Task: estimate the r2SCAN result for Ir2ZrAl (I4/mmm).
Answer: plasma frequency 5.15 eV, rms Fermi velocity 8.95 ×10⁵ m/s, resistivity times mean free path 16.8 ×10⁻¹⁶ Ω m², lowest plasma frequency 1.29 eV, highest plasma frequency 8.74 eV and resistivity times mean free path along best axis 5.88 ×10⁻¹⁶ Ω m²

Task: estimate the r2SCAN result for Zr2Co2Si (Cmmm).
Answer: Neel temperature 452 K, mean field temperature 600 K and Curie Weiss temperature 171 K

Task: estimate the r2SCAN result for orthorhombic CaMgSn (Pnma, No. 62).
Answer: field gradient Vzz (Ca) 0.92 ×10²¹ V/m², field gradient's asymmetry (Ca) 0.26, quadrupole coupling size (Ca) 0.911 MHz, highest NQR line (Ca) 0.194 MHz, field gradient Vzz (Mg) 0.44 ×10²¹ V/m² and field gradient's asymmetry (Mg) 0.59

Task: estimate the harmonic phonons in HSE06 (as a correction to r²SCAN's) result for cubic Ba₆ThO₈ (Fm3̄m, No. 225).
Answer: mean phonon frequency by HSE06 189 cm⁻¹, zero-point energy by HSE06 35.2 meV per atom, lowest frequency by HSE06 among the waves that double the primitive cell (negative if imaginary) 30.5 cm⁻¹ and top of the phonon spectrum by HSE06 540 cm⁻¹

Task: estimate the r2SCAN result for Ag2PO4 (P-1).
Answer: distance to the next valence band of its spin 0.06 eV

Task: estimate the r2SCAN result for rhombohedral Ca₂LaPt₉ (R3̄m, No. 166).
Answer: states at the Fermi level per eV per atom of its element (Ca 3d) 0.14, states at the Fermi level per eV per atom of its element (La 5d) 0.37, states at the Fermi level per eV per atom of its element (La 4f) 0.058 and states at the Fermi level per eV per atom of its element (Pt 5d) 0.55

Task: estimate the r2SCAN result for a (100) slab of cementite-type tricobalt carbide (terminated by Co over C).
Answer: tensile surface stress averaged over directions 3.3 N/m

Task: estimate the r²SCAN+U result for triclinic Na₃Ru₃Mo₅O₂₄ (P1, No. 1).
Answer: net magnetic moment 0.00 μB/atom

Q: What does r2SCAN give for cubic La₄NiAl₁₂ (Im3̄m, No. 229)?
A: The plasma frequency is 2.92 eV, the rms Fermi velocity is 4.57 ×10⁵ m/s and the resistivity times mean free path is 29.5 ×10⁻¹⁶ Ω m².

Task: estimate the r2SCAN result for tetragonal SrPd₂Ge₂ (I4/mmm, No. 139).
Answer: width of hyperbolic range 0.00 eV and mean interband ε2 from 800 to 2500 nm 19

Task: estimate the r2SCAN result for orthorhombic HfCuSi (Pnma, No. 62).
Answer: nearest neighbours (Cu–Si) 2.35 Å and nearest neighbours (Hf–Si) 2.74 Å

Q: What does r2SCAN give for a Bi-on-Hg substitution (Bi_{Hg}) (site 2 of 2) in tetragonal Hg₂SiS₄ (I4̄, No. 82) (1 in 10)?
A: The lattice constant a is 5.544 Å, the lattice constant c is 10.91 Å, the mean distance from the doped site to its 4 nearest neighbours is 2.722 Å and the change in volume per atom is 2.793 %.

Task: estimate the r2SCAN result for orthorhombic La₄GaAl₃ (Pmm2, No. 25).
Answer: hydrostatic bulk modulus 44.5 GPa

Task: estimate the revTPSS result for tetragonal Mg₅PdSn (P4/mmm, No. 123).
Answer: volume 21.1 Å³/atom

Task: estimate the r2SCAN result for monoclinic Y₈RuGa₂ (C2/m, No. 12).
Answer: states at the Fermi level 0.65 per eV per atom

Task: estimate the r2SCAN result for monoclinic Mg₂ZrTiN₄ (P2/m, No. 10).
Answer: calculated band gap 0.91 eV

Q: What does r2SCAN give for orthorhombic Ca₂Ir₃Al₉ (Cmcm, No. 63)?
A: The wavelength (dip in reflectance) is 580 nm and the reflectance (dip in reflectance) is 29 %.

Task: estimate the PBEsol result for MoZrCrRu (P4mm).
Answer: elastic Debye temperature 389.5 K

Q: What does DD-RSH-CAM give for a K-on-Ba substitution (K_{Ba}) in double perovskite Ba₂ScSbO₆ (remark: further charges may be stable)?
A: The transition level above valence band (0/-1) is 1.20 eV and the transition level below conduction band (0/-1) is 5.64 eV.

Task: estimate the r2SCAN result for orthorhombic V₂WGe₆ (C222, No. 21).
Answer: states at the Fermi level per eV per atom of its element (V 3d) 0.71, states at the Fermi level per eV per atom of its element (W 5d) 0.38, states at the Fermi level per eV per atom of its element (Ge 4s) 0.008 and states at the Fermi level per eV per atom of its element (Ge 4p) 0.052

Task: estimate the r2SCAN result for CaPd2Bi2 (P21/m).
Answer: absorption of a small sphere in water (400 to 700 nm) 21 μm²/μm³ and absorption of a small sphere in water (700 to 1350 nm) 7.0 μm²/μm³

Q: What does r²SCAN+U give for monoclinic Gd₂CuTiO₆ (P2₁/c, No. 14)?
A: The bulk modulus is 169 GPa.

Q: What does r2SCAN give for Mg2Pd3Au4 (C2/m)?
A: The interband ε2 (3 eV) is 9.0 and the interband ε2 (5 eV) is 4.6.

Task: estimate the GAM result for a Rh-on-Co substitution (Rh_{Co}) in tetragonal LaCoC₂ (P4₁, No. 76) (25% Rh).
Answer: calculated gap between filled and empty levels 0.000 eV